Simulation summary

Q: What does MACE-MPA-0 (machine-learned potential) give for orthorhombic Ta₂Nb₃Hg [Cmmm]?
A: The unit cell volume (Z = 2) is 222.7 Å³.

Q: What does r2SCAN+rVV10 give for Ag3TaS4 [I-42m]?
A: The volume of the unit cell is 343.5 Å³ and the number of formula units Z is 2.

Task: estimate the r2SCAN+rVV10 result for orthorhombic Rb₂P₂S₆ [Immm].
Answer: cell volume (20 atoms) 533.0 Å³

Task: estimate the HSE06 result for tetragonal Ba₄SbBiO [I4mm].
Answer: unit cell volume (14 atoms) 519.6 Å³ and volume per atom 37.12 Å³

Q: What does PBEsol give for Ta3Te [Pm-3n]?
A: The cell volume is 144.3 Å³ and the number of atoms in the cell is 8.

Task: estimate the PET-MAD-S 1.6 (machine-learned potential) result for trigonal Ca₃S₂Se [P-3m1].
Answer: unit cell volume 145.1 Å³, number of atoms in the cell 6 and volume per atom 24.19 Å³

Task: estimate the r2SCAN result for trigonal Hf₂HgSnB₃ [P-3m1].
Answer: volume of the conventional unit cell 205.7 Å³, number of formula units Z 2 and volume per atom 14.69 Å³

Task: estimate the r2SCAN+rVV10 result for YCo2SiAs [I4mm].
Answer: volume of the unit cell 149.4 Å³, number of formula units Z 2 and volume per atom 14.94 Å³

Task: estimate the r2SCAN+rVV10 result for monoclinic Ba₆GeS₂Cl₃ [C2/m].
Answer: unit cell volume 810.7 Å³ and number of formula units Z 2

Q: What does LDA give for monoclinic GaB₂N₂P [Cm]?
A: The volume of the unit cell (Z = 2) is 155.8 Å³ and the volume per atom is 12.99 Å³.

Task: estimate the r2SCAN result for tetragonal LuZrTcBe [P4mm].
Answer: unit cell volume (Z = 1) 71.40 Å³

Q: What does rigid-ion Morse (force field) give for SnGeSi2O8 [Pm]?
A: The volume of the conventional unit cell (12 atoms) is 113.5 Å³.

Q: What does LDA give for orthorhombic MoTi₃V₂N₆ [Pmm2]?
A: The unit cell volume is 107.9 Å³ and the number of atoms in the cell is 12.

Task: estimate the r2SCAN result for hexagonal Ga₂HfTaN₅ [P6₃mc].
Answer: volume of the conventional unit cell 219.6 Å³ and number of atoms in the cell 18

Task: estimate the r2SCAN+rVV10 result for monoclinic NaSb(PO₄)₂ [C2/m].
Answer: volume of the unit cell (24 atoms) 295.0 Å³ and volume per atom 12.29 Å³

Task: estimate the PET-OMat-S+D3(BJ) (machine-learned potential) result for In2AlP2As [Imm2].
Answer: cell volume V (Z = 2) 293.8 Å³

Task: estimate the PBEsol result for tetragonal Hf₄Pt₄AlInSb₂ [I-4].
Answer: volume of the unit cell 492.1 Å³, number of formula units Z 2 and volume per atom 20.50 Å³

Task: estimate the LDA result for HfTiO4 [P21/m].
Answer: unit-cell volume (12 atoms) 123.9 Å³

Task: estimate the r2SCAN result for hexagonal Na₂MgSn [P6₃/mmc].
Answer: volume of the unit cell 220.5 Å³ and number of atoms in the cell 8

Task: estimate the r2SCAN+rVV10 result for rhombohedral CaZnTeS [R3m].
Answer: unit-cell volume (hexagonal axes, 12 atoms) 357.7 Å³

Q: What does r2SCAN give for orthorhombic Ga₂AlP₃ [Cmc2₁]?
A: The unit-cell volume (24 atoms) is 488.9 Å³.

Task: estimate the r2SCAN result for KAg2HfF8 [P-1].
Answer: conventional cell volume 190.9 Å³, number of formula units Z 1 and volume per atom 15.91 Å³

Q: What does PET-OMat-S (machine-learned potential) give for monoclinic Ru₂NiPt₃Al₆ [Cm]?
A: The unit cell volume is 331.5 Å³ and the number of atoms in the cell is 24.

Task: estimate the MACE-MPA-0 (machine-learned potential) result for rhombohedral Mg₅S₄Se [R3m].
Answer: unit-cell volume (hexagonal axes) 721.5 Å³ and number of formula units Z 3